Simulation summary

HSE06 hybrid DFT gives Cu3BrCl3 [#176] a calculated bandgap E_g for a single spin orientation of 3.84 eV.

HSE06 hybrid DFT gives WTa3K2O12 [#166] a calculated bandgap E_g for a single spin orientation of 4.83 eV.

HSE06 hybrid DFT predicts that Mn4MgS8 [#216] has a calculated bandgap E_g for a single spin orientation of 2.51 eV.

HSE06 hybrid DFT gives Mn2Tl3KCl9 [#164] a calculated bandgap E_g for a single spin orientation of 4.95 eV.

HSE06 hybrid DFT gives MnCuBaS3 [#63] a calculated bandgap E_g for a single spin orientation of 2.23 eV.

HSE06 hybrid DFT gives UMnAgSe4 [#74] a calculated bandgap E_g for a single spin orientation of 2.33 eV.

HSE06 hybrid DFT predicts that Fe2Ba3O7 [#139] has a calculated bandgap E_g for a single spin orientation of 2.24 eV.

HSE06 hybrid DFT gives K2MnSe3 [C2/c] a calculated bandgap E_g for a single spin orientation of 2.48 eV.

HSE06 hybrid DFT gives BaCrCoP2 [I-4m2] a calculated bandgap E_g for a single spin orientation of 1.09 eV.

HSE06 hybrid DFT predicts that MgPt2O6 [P-31m] has a calculated bandgap E_g for a single spin orientation of 3.71 eV.

HSE06 hybrid DFT gives Zn2CdLiF8 [#12] a calculated bandgap E_g for a single spin orientation of 6.90 eV.

HSE06 hybrid DFT gives Co3La4O10 [#42] a calculated bandgap E_g for a single spin orientation of 1.96 eV.